First-principles data

Formula & Symmetry & Functional & Result \\
\hline
CsCoPO4 & P21 & PBE+U & unit-cell volume 487.8 Å³; number of formula units Z 4 \\
LiMnIrO6 & P312 & PET-OMat-S (machine-learned potential) & cell volume V (Z = 1) 100.8 Å³ \\
tetragonal Ag1 La1 Te1 & P4/nmm & r²SCAN+SOC & cell volume 178.3 Å³; number of atoms in the cell 6 \\
cubic In1 Ni2 Sn1 & Fm$\bar{3}$m & vdW-DF-cx & cell volume V (16 atoms) 244.5 Å³ \\
trigonal Ge1 Si1 & P3m1 & DFT (r2SCAN) & cell volume V 170.4 Å³; number of formula units Z 4 \\
tetragonal Lu1 N1 O1 Zn1 & P4/nmm & hybrid DFT (HSE06) & volume of the conventional unit cell 101.6 Å³; number of formula units Z 2 \\
orthorhombic Co1 Pt2 & Immm & DFT (r2SCAN) & conventional cell volume 84.54 Å³; number of atoms in the cell 6 \\
cubic Pt4 Sb4 Sc1 Y3 & P$\bar{4}$3m & DFT (LDA) & conventional cell volume 264.3 Å³; number of atoms in the cell 12 \\